Within r2SCAN, In$_4$PtY in Cmcm is found to have an electrons per atom (filled shells, In 5p) of 2.1 and a band centre from the Fermi level (filled shells, In 5p) of -3.57 eV.
Within r2SCAN, IrNiSrAs$_2$ in I$\bar{4}$m2 is found to have an electrons per atom (filled shells, Ni 3d) of 8.8, a band centre from the Fermi level (filled shells, Ni 3d) of -2.43 eV, an electrons per atom (filled shells, Ir 5d) of 8.0, a band centre from the Fermi level (filled shells, Ir 5d) of -3.55 eV, an electrons per atom (filled shells, As 4s) of 1.7 and a band centre from the Fermi level (filled shells, As 4s) of -12.02 eV.
AgAu2GeSe4 in I222 was studied in r2SCAN+rVV10, where its electrons per atom (filled shells, Ag 4d) equals 9.8, its band centre from the Fermi level (filled shells, Ag 4d) equals -3.43 eV, its electrons per atom (filled shells, Au 5d) equals 9.6, its band centre from the Fermi level (filled shells, Au 5d) equals -3.22 eV, its electrons per atom (filled shells, Ge 4s) equals 1.3 and its band centre from the Fermi level (filled shells, Ge 4s) equals -9.46 eV.
Within r2SCAN, Ce2UAs2N2 in C2/m is found to have an electrons per atom (filled shells, Ce 5d) of 1.7, a band centre from the Fermi level (filled shells, Ce 5d) of -3.49 eV, an electrons per atom (filled shells, Ce 4f) of 1.2, a band centre from the Fermi level (filled shells, Ce 4f) of -0.44 eV, an electrons per atom (filled shells, U 6d) of 2.5 and a band centre from the Fermi level (filled shells, U 6d) of -4.06 eV.
ZnRhSc$_2$ in Pmma was studied in r2SCAN, where its electrons per atom (filled shells, Sc 3d) equals 2.0, its band centre from the Fermi level (filled shells, Sc 3d) equals -2.10 eV, its electrons per atom (filled shells, Rh 4d) equals 8.4, its band centre from the Fermi level (filled shells, Rh 4d) equals -2.87 eV, its electrons per atom (filled shells, Zn 3d) equals 9.9 and its band centre from the Fermi level (filled shells, Zn 3d) equals -7.33 eV.
Within r2SCAN+rVV10, GaY$_4$GeTe$_2$ in P2/m is found to have an electrons per atom (filled shells, Te 5p) of 4.5 and a band centre from the Fermi level (filled shells, Te 5p) of -3.51 eV.
CaSn3S4 in Pm was studied in r2SCAN+rVV10, where its electrons per atom (filled shells, Sn 5s) equals 1.8, its band centre from the valence band top (filled shells, Sn 5s) equals -6.16 eV, its electrons per atom (filled shells, Sn 5p) equals 1.8, its electrons per atom (filled shells, S 3p) equals 4.8 and its band centre from the valence band top (filled shells, S 3p) equals -3.63 eV.
Within r2SCAN, Ga$_4$AuPdSr$_2$ in Amm2 is found to have an electrons per atom (filled shells, Ga 4p) of 2.4 and a band centre from the Fermi level (filled shells, Ga 4p) of -2.63 eV.
Within r2SCAN, Hf$_2$Ba$_3$O$_5$S$_2$ in I4/mmm is found to have an electrons per atom (filled shells, Ba 5p) of 5.9, a band centre from the valence band top (filled shells, Ba 5p) of -11.32 eV, an electrons per atom (filled shells, Hf 5d) of 1.9, a band centre from the valence band top (filled shells, Hf 5d) of -3.54 eV, an electrons per atom (filled shells, O 2p) of 5.1 and a band centre from the valence band top (filled shells, O 2p) of -2.82 eV.
Within r2SCAN, Zn$_2$RuLa$_5$ in Pbam is found to have an electrons per atom (filled shells, Zn 3d) of 9.9 and a band centre from the Fermi level (filled shells, Zn 3d) of -7.08 eV.
SnIn$_4$CaS$_8$ in R3m was studied in r2SCAN+rVV10, where its electrons per atom (filled shells, S 3p) equals 4.7 and its band centre from the Fermi level (filled shells, S 3p) equals -3.59 eV.
Within r2SCAN, Sc$_5$Si$_2$Sb$_2$ in Cmce is found to have an electrons per atom (filled shells, Sc 3d) of 1.9, a band centre from the Fermi level (filled shells, Sc 3d) of -2.12 eV, an electrons per atom (filled shells, Si 3p) of 3.3, a band centre from the Fermi level (filled shells, Si 3p) of -2.79 eV, an electrons per atom (filled shells, Sb 5s) of 1.6 and a band centre from the Fermi level (filled shells, Sb 5s) of -9.87 eV.
Within r2SCAN, GaZn$_4$Ba$_5$ in P4/mmm is found to have an electrons per atom (filled shells, Ba 5p) of 6.0, a band centre from the Fermi level (filled shells, Ba 5p) of -14.05 eV, an electrons per atom (filled shells, Zn 3d) of 10, a band centre from the Fermi level (filled shells, Zn 3d) of -7.24 eV, an electrons per atom (filled shells, Ga 4s) of 1.7 and a band centre from the Fermi level (filled shells, Ga 4s) of -5.52 eV.
Within r2SCAN, In$_3$Pd$_4$Ti in P4/mmm is found to have an electrons per atom (filled shells, In 5p) of 2.2 and a band centre from the Fermi level (filled shells, In 5p) of -3.55 eV.
Within r2SCAN, Ni$_4$Sr$_3$Ge$_4$ in Immm is found to have an electrons per atom (filled shells, Ni 3d) of 9.0, a band centre from the Fermi level (filled shells, Ni 3d) of -1.71 eV, an electrons per atom (filled shells, Ge 4s) of 1.6, a band centre from the Fermi level (filled shells, Ge 4s) of -8.70 eV, an electrons per atom (filled shells, Ge 4p) of 3.4 and a band centre from the Fermi level (filled shells, Ge 4p) of -2.68 eV.
disodium sulfite in P$\bar{3}$ was studied in r2SCAN, where its electrons per atom (filled shells, S 3p) equals 2.1, its band centre from the valence band top (filled shells, S 3p) equals -5.34 eV, its electrons per atom (filled shells, O 2p) equals 5.0 and its band centre from the valence band top (filled shells, O 2p) equals -3.35 eV.
AuRuS$_2$O$_8$ in P$\bar{1}$ was studied in r2SCAN, where its electrons per atom (filled shells, O 2p) equals 4.8 and its band centre from the valence band top (filled shells, O 2p) equals -5.30 eV.
Within r2SCAN+U, RuCoBiSrO$_6$ in Pc is found to have an electrons per atom (filled shells, Ru 4d) of 5.6, a band centre from the valence band top (filled shells, Ru 4d) of -4.22 eV, an electrons per atom (filled shells, O 2p) of 5.0 and a band centre from the valence band top (filled shells, O 2p) of -3.24 eV.
Y8GaGe3Te4 in R-3m was studied in r2SCAN+rVV10, where its electrons per atom (filled shells, Y 4d) equals 2.0, its band centre from the Fermi level (filled shells, Y 4d) equals -2.28 eV, its electrons per atom (filled shells, Ga 4s) equals 1.3, its band centre from the Fermi level (filled shells, Ga 4s) equals -5.79 eV, its electrons per atom (filled shells, Ga 4p) equals 2.5 and its band centre from the Fermi level (filled shells, Ga 4p) equals -0.82 eV.
Within r2SCAN, silver zinc phosphate in P2$_1$/c is found to have an electrons per atom (filled shells, Ag 4d) of 9.9, a band centre from the valence band top (filled shells, Ag 4d) of -1.42 eV, an electrons per atom (filled shells, Zn 3d) of 9.9, a band centre from the valence band top (filled shells, Zn 3d) of -4.76 eV, an electrons per atom (filled shells, P 3p) of 1.1 and a band centre from the valence band top (filled shells, P 3p) of -6.05 eV.
Within r2SCAN, TaAc$_2$LiS$_6$ in R$\bar{3}$ is found to have an electrons per atom (filled shells, Ac 6d) of 1.7, an electrons per atom (filled shells, Ac 5f) of 0.4, a band centre from the valence band top (filled shells, Ac 5f) of -2.59 eV, an electrons per atom (filled shells, Ta 5d) of 3.4, an electrons per atom (filled shells, S 3p) of 4.7 and a band centre from the valence band top (filled shells, S 3p) of -2.54 eV.
Within r2SCAN, AuY$_4$Se$_2$S in P2/m is found to have an electrons per atom (filled shells, Y 4d) of 2.1, a band centre from the Fermi level (filled shells, Y 4d) of -3.09 eV, an electrons per atom (filled shells, Au 5d) of 9.5, a band centre from the Fermi level (filled shells, Au 5d) of -5.40 eV, an electrons per atom (filled shells, Se 4p) of 4.6 and a band centre from the Fermi level (filled shells, Se 4p) of -4.69 eV.
ZnCaSr in P4/mmm was studied in r2SCAN, where its electrons per atom (filled shells, Zn 3d) equals 10 and its band centre from the Fermi level (filled shells, Zn 3d) equals -7.11 eV.
GaNi$_4$Ti in C2/m was studied in r2SCAN, where its electrons per atom (filled shells, Ga 4p) equals 2.7 and its band centre from the Fermi level (filled shells, Ga 4p) equals -3.97 eV.